Computed values

P-type carriers in rhombohedral BaSr2(PO4)2 (space group R-3m) was studied in r²SCAN + spin-orbit coupling, where its thermopower at 300 K for a doping level of 1e+18 cm⁻³ equals 778 uV/K, its thermopower at 300 K for a doping level of 1e+19 cm⁻³ equals 580 uV/K, its thermopower at 300 K for a doping level of 1e+20 cm⁻³ equals 384 uV/K and its thermopower at 300 K for a doping level of 1e+21 cm⁻³ equals 199 uV/K.
Electrons in BiInSe3 (space group Cmc21) was studied in HSE06 + spin-orbit coupling, where its thermopower at 300 K for a doping level of 1e+18 cm⁻³ equals -326 uV/K, its thermopower at 300 K for a doping level of 1e+19 cm⁻³ equals -150 uV/K, its thermopower at 300 K for a doping level of 1e+20 cm⁻³ equals -69 uV/K and its thermopower at 300 K for a doping level of 1e+21 cm⁻³ equals -35 uV/K.
Within r²SCAN + spin-orbit coupling, negative charge carriers (e⁻) in rhombohedral magnesium zirconate (space group R3c) is found to have a thermopower at 300 K for a doping level of 1e+18 cm⁻³ of -755 uV/K, a thermopower at 300 K for a doping level of 1e+19 cm⁻³ of -557 uV/K, a thermopower at 300 K for a doping level of 1e+20 cm⁻³ of -360 uV/K and a thermopower at 300 K for a doping level of 1e+21 cm⁻³ of -172 uV/K.
P-type carriers in tetragonal Bi2Cu2O2TeS (space group P4mm) was studied in HSE06 + spin-orbit coupling, where its thermopower at 300 K for a doping level of 1e+18 cm⁻³ equals 564 uV/K, its thermopower at 300 K for a doping level of 1e+19 cm⁻³ equals 389 uV/K, its thermopower at 300 K for a doping level of 1e+20 cm⁻³ equals 195 uV/K and its thermopower at 300 K for a doping level of 1e+21 cm⁻³ equals 50 uV/K.
P-type carriers in zinc-blende gallium antimonide (space group F-43m) was studied in HSE06 + spin-orbit coupling, where its thermopower at 300 K for a doping level of 1e+18 cm⁻³ equals 382 uV/K, its thermopower at 300 K for a doping level of 1e+19 cm⁻³ equals 194 uV/K and its thermopower at 300 K for a doping level of 1e+20 cm⁻³ equals 64 uV/K.
Within r²SCAN + spin-orbit coupling, holes in Bi2Ge3Te6 (space group R3m) (remark: The undoped crystal's own electrons and holes change the coefficient by 10 μV/K or more up to 10²⁰ per cm³ at 300 K, up to 10²⁰ at 600 K and up to 10²⁰ at 900 K, and the second set's often at heavier doping and lower temperature too. Those values, of which some even have their sign reversed, hang on the overlap, and on giving electrons and holes the same relaxation time. r2SCAN can close a real gap. HSE06 gives these bands no gap) is found to have a thermopower at 300 K for a doping level of 1e+20 cm⁻³ of 51 uV/K.
Within r²SCAN + spin-orbit coupling, electrons in Hg2GeSiP4 (space group I-4) is found to have a thermopower at 300 K for a doping level of 1e+18 cm⁻³ of -273 uV/K, a thermopower at 300 K for a doping level of 1e+19 cm⁻³ of -154 uV/K and a thermopower at 300 K for a doping level of 1e+20 cm⁻³ of -63 uV/K.
Within HSE06 + spin-orbit coupling, negative charge carriers (e⁻) in orthorhombic Sr2CaO3 (strontium calcium oxide) (space group Fddd) is found to have a thermopower at 300 K for a doping level of 1e+18 cm⁻³ of -519 uV/K, a thermopower at 300 K for a doping level of 1e+19 cm⁻³ of -322 uV/K, a thermopower at 300 K for a doping level of 1e+20 cm⁻³ of -143 uV/K and a thermopower at 300 K for a doping level of 1e+21 cm⁻³ of -35 uV/K.
Within r²SCAN + spin-orbit coupling, p-type carriers in hexagonal titanium disulfide (space group P6_3mc) (remark: The undoped crystal's own electrons and holes change the coefficient by 10 μV/K or more up to 10¹⁸ per cm³ at 300 K, up to 10²⁰ at 600 K and up to 10²⁰ at 900 K, and the second set's often at heavier doping and lower temperature too. Those values hang on the gap, and on giving electrons and holes the same relaxation time. r2SCAN usually makes a gap too narrow. HSE06 gives these bands a gap of 0.68 eV) is found to have a thermopower at 300 K for a doping level of 1e+18 cm⁻³ of 271 uV/K, a thermopower at 300 K for a doping level of 1e+19 cm⁻³ of 231 uV/K, a thermopower at 300 K for a doping level of 1e+20 cm⁻³ of 104 uV/K and a thermopower at 300 K for a doping level of 1e+21 cm⁻³ of 37 uV/K.
Electrons in LaTiAsO2 (space group Cmcm) was studied in r²SCAN + spin-orbit coupling (remark: The undoped crystal's own electrons and holes change the coefficient by 10 μV/K or more up to 10¹⁹ per cm³ at 300 K, up to 10²⁰ at 600 K and up to 10²⁰ at 900 K, and the second set's often at heavier doping and lower temperature too. Those values hang on the overlap, and on giving electrons and holes the same relaxation time. r2SCAN can close a real gap. HSE06 gives these bands a gap of 0.04 eV), where its thermopower at 300 K for a doping level of 1e+18 cm⁻³ equals -34 uV/K, its thermopower at 300 K for a doping level of 1e+19 cm⁻³ equals -56 uV/K, its thermopower at 300 K for a doping level of 1e+20 cm⁻³ equals -97 uV/K and its thermopower at 300 K for a doping level of 1e+21 cm⁻³ equals -22 uV/K.
Within DFT-HSE06, p-type carriers in hexagonal Er-Ag-Pb compound ErAgPb (space group P-62m) is found to have a thermopower at 300 K for a doping level of 1e+18 cm⁻³ of -11 uV/K, a thermopower at 300 K for a doping level of 1e+19 cm⁻³ of -11 uV/K, a thermopower at 300 K for a doping level of 1e+20 cm⁻³ of -10 uV/K and a thermopower at 300 K for a doping level of 1e+21 cm⁻³ of 30 uV/K.
Negative charge carriers (e⁻) in monoclinic Pd3Bi2Se2 (palladium bismuth selenide) (space group C2/m) was studied in r²SCAN + spin-orbit coupling (remark: The undoped crystal's own electrons and holes change the coefficient by 10 μV/K or more up to 10²¹ per cm³ at 300 K, up to 10²¹ at 600 K and up to 10²¹ at 900 K, and the second set's often at heavier doping and lower temperature too. Those values hang on the overlap, and on giving electrons and holes the same relaxation time. r2SCAN can close a real gap. HSE06 gives these bands no gap), where its thermopower at 300 K for a doping level of 1e+18 cm⁻³ equals -6 uV/K, its thermopower at 300 K for a doping level of 1e+19 cm⁻³ equals -6 uV/K, its thermopower at 300 K for a doping level of 1e+20 cm⁻³ equals -6 uV/K and its thermopower at 300 K for a doping level of 1e+21 cm⁻³ equals -1 uV/K.
Within HSE06 + spin-orbit coupling, negative charge carriers (e⁻) in trigonal CsSb(PO4)2 (space group P-3) is found to have a thermopower at 300 K for a doping level of 1e+18 cm⁻³ of -501 uV/K, a thermopower at 300 K for a doping level of 1e+19 cm⁻³ of -306 uV/K, a thermopower at 300 K for a doping level of 1e+20 cm⁻³ of -133 uV/K and a thermopower at 300 K for a doping level of 1e+21 cm⁻³ of -26 uV/K.
Within r²SCAN + spin-orbit coupling, p-type carriers in orthorhombic sodium aurate (space group Cmcm) is found to have a thermopower at 300 K for a doping level of 1e+18 cm⁻³ of 640 uV/K, a thermopower at 300 K for a doping level of 1e+19 cm⁻³ of 443 uV/K, a thermopower at 300 K for a doping level of 1e+20 cm⁻³ of 255 uV/K and a thermopower at 300 K for a doping level of 1e+21 cm⁻³ of 112 uV/K.
P-type carriers in olivine-type Mg2GeS4 was studied in r²SCAN + spin-orbit coupling, where its thermopower at 300 K for a doping level of 1e+18 cm⁻³ equals 574 uV/K, its thermopower at 300 K for a doping level of 1e+19 cm⁻³ equals 379 uV/K, its thermopower at 300 K for a doping level of 1e+20 cm⁻³ equals 208 uV/K and its thermopower at 300 K for a doping level of 1e+21 cm⁻³ equals 90 uV/K.
Negative charge carriers (e⁻) in monoclinic K2Ag4S3 (potassium silver sulfide) (space group C2/m) was studied in r²SCAN + spin-orbit coupling (remark: The undoped crystal's own electrons and holes change the coefficient by 10 μV/K or more up to 10¹⁸ per cm³ at 600 K and up to 10¹⁹ at 900 K, and the second set's often at heavier doping and lower temperature too. Those values hang on the gap, and on giving electrons and holes the same relaxation time. r2SCAN usually makes a gap too narrow. HSE06 gives these bands a gap of 0.88 eV), where its thermopower at 300 K for a doping level of 1e+18 cm⁻³ equals -345 uV/K, its thermopower at 300 K for a doping level of 1e+19 cm⁻³ equals -164 uV/K and its thermopower at 300 K for a doping level of 1e+20 cm⁻³ equals -54 uV/K.
P-type carriers in Gd2S3-type scandium oxide was studied in HSE06 + spin-orbit coupling, where its thermopower at 300 K for a doping level of 1e+18 cm⁻³ equals 664 uV/K, its thermopower at 300 K for a doping level of 1e+19 cm⁻³ equals 468 uV/K, its thermopower at 300 K for a doping level of 1e+20 cm⁻³ equals 281 uV/K and its thermopower at 300 K for a doping level of 1e+21 cm⁻³ equals 106 uV/K.
Negative charge carriers (e⁻) in orthorhombic BaCaMgP2 (barium calcium magnesium phosphide) (space group Cmc2_1) was studied in r²SCAN + spin-orbit coupling, where its thermopower at 300 K for a doping level of 1e+18 cm⁻³ equals -402 uV/K, its thermopower at 300 K for a doping level of 1e+19 cm⁻³ equals -212 uV/K, its thermopower at 300 K for a doping level of 1e+20 cm⁻³ equals -70 uV/K and its thermopower at 300 K for a doping level of 1e+21 cm⁻³ equals -32 uV/K.
P-type carriers in high-pressure orthorhombic iron tetraphosphide was studied in HSE06 + spin-orbit coupling, where its thermopower at 300 K for a doping level of 1e+18 cm⁻³ equals 525 uV/K, its thermopower at 300 K for a doping level of 1e+19 cm⁻³ equals 333 uV/K, its thermopower at 300 K for a doping level of 1e+20 cm⁻³ equals 174 uV/K and its thermopower at 300 K for a doping level of 1e+21 cm⁻³ equals 66 uV/K.
P-type carriers in rhombohedral rubidium hexafluorobromate (space group R-3m) was studied in r²SCAN + spin-orbit coupling (remark: The holes are so heavy that they may hop rather than move in bands, which the calculation assumes), where its thermopower at 300 K for a doping level of 1e+18 cm⁻³ equals 767 uV/K, its thermopower at 300 K for a doping level of 1e+19 cm⁻³ equals 569 uV/K, its thermopower at 300 K for a doping level of 1e+20 cm⁻³ equals 372 uV/K and its thermopower at 300 K for a doping level of 1e+21 cm⁻³ equals 181 uV/K.
Negative charge carriers (e⁻) in tetragonal magnesium germanium phosphide (space group I-42d) was studied in HSE06 + spin-orbit coupling, where its thermopower at 300 K for a doping level of 1e+18 cm⁻³ equals -406 uV/K, its thermopower at 300 K for a doping level of 1e+19 cm⁻³ equals -232 uV/K, its thermopower at 300 K for a doping level of 1e+20 cm⁻³ equals -120 uV/K and its thermopower at 300 K for a doping level of 1e+21 cm⁻³ equals -41 uV/K.
Negative charge carriers (e⁻) in wurtzite-derived Zn3MoN4 was studied in HSE06 + spin-orbit coupling, where its thermopower at 300 K for a doping level of 1e+18 cm⁻³ equals -692 uV/K, its thermopower at 300 K for a doping level of 1e+19 cm⁻³ equals -494 uV/K, its thermopower at 300 K for a doping level of 1e+20 cm⁻³ equals -300 uV/K and its thermopower at 300 K for a doping level of 1e+21 cm⁻³ equals -125 uV/K.
Within HSE06 + spin-orbit coupling, holes in Cu6TaVS8 (space group P-4m2) is found to have a thermopower at 300 K for a doping level of 1e+18 cm⁻³ of 578 uV/K, a thermopower at 300 K for a doping level of 1e+19 cm⁻³ of 383 uV/K, a thermopower at 300 K for a doping level of 1e+20 cm⁻³ of 205 uV/K and a thermopower at 300 K for a doping level of 1e+21 cm⁻³ of 72 uV/K.
Within HSE06 + spin-orbit coupling, negative charge carriers (e⁻) in monoclinic YMoN3 (yttrium molybdenum nitride) (space group C2/c) is found to have a thermopower at 300 K for a doping level of 1e+18 cm⁻³ of -636 uV/K, a thermopower at 300 K for a doping level of 1e+19 cm⁻³ of -439 uV/K, a thermopower at 300 K for a doping level of 1e+20 cm⁻³ of -251 uV/K and a thermopower at 300 K for a doping level of 1e+21 cm⁻³ of -99 uV/K.